Simulation summary

[r2SCAN+SOC] PdCd2Au (space group Fmmm) (remark: doubtful: the cell and its end members may not have kept one structure): energy of mixing ΔE_mix (reference states: PdAu3 and PdCd3, both in space group I4/mmm) = -130.6 meV per atom